Calculated properties

Ta2CS (space group Amm2) was studied in DFT-PBEsol, where its longest C bond length in the first coordination shell equals 2.302 Å.